Calculated properties

Task: estimate the r2SCAN result for Zn3InGaSe6 in R3.
Answer: mean electron mass 0.16 m_e

Q: What does r2SCAN give for rhombohedral MnZrF6 (manganese zirconium fluoride) in No. 148 (remark: doubtful)?
A: The mean electron mass is 1.95 m_e.

Q: What does r2SCAN give for orthorhombic Ac1 B1 O3 in No. 62?
A: The mean electron mass is 0.48 m_e.

Q: What does BLYP give for monoclinic LuYO4 (lutetium yttrium oxide) in No. 8?
A: The mean electron mass is 5.63 m_e.

Task: estimate the r2SCAN+rVV10 result for In2AlGa3As4Sb2 in P1.
Answer: mean electron mass 0.05 m_e

Task: estimate the r2SCAN+rVV10 result for Li2CeNdSe4 in P2/m.
Answer: mean electron mass 0.53 m_e

Task: estimate the r2SCAN+rVV10 result for triclinic C26H38N6S2 in No. 2.
Answer: mean electron mass 3.60 m_e

Task: estimate the AM05 result for rhombohedral CsOsF6 (cesium osmium fluoride) in No. 166 (+1% uniaxial strain along [1-100], other dimensions held) (remark: doubtful).
Answer: mean electron mass 5.60 m_e

Q: What does r2SCAN give for monoclinic C1 Cl2 N2 Pb2 in No. 12?
A: The mean electron mass is 0.68 m_e.

Q: What does r2SCAN+rVV10 give for trigonal B1 F1 Se1 in No. 156 (remark: doubtful)?
A: The mean electron mass is 0.38 m_e.

Q: What does r2SCAN+U+rVV10 give for monoclinic NaTl2VCl6 (sodium thallium vanadium chloride) in No. 12?
A: The mean electron mass is 12.00 m_e.

Task: estimate the r2SCAN+U result for monoclinic Sr2CrTiO6 (strontium chromium titanium oxide) in No. 12.
Answer: mean electron mass 0.73 m_e